Cs2 F5 K1 O1 Ru1 (#107); r²SCAN; hull distance: 0.0 meV per atom; cohesive energy per atom: 4.11 eV atom⁻¹; ρ: 4.57 g/cm³
Hf4NbN5 (I4/m); r²SCAN; NN Hf–N separation: 2.21 Å; NN Nb–N separation: 2.25 Å
In8 S7 Te1 (#160); HSE06; calculated electronic band gap Eg with SOC included: 1.56 eV
Ge1 O7 Si1 Sn1 Ti1 (#1), in the SnHfSiGeO7 lattice; MACE-MPA-0 (machine-learned potential) (remark: without LO-TO splitting); maximum zone-center phonon frequency (no LO-TO splitting): 849 1/cm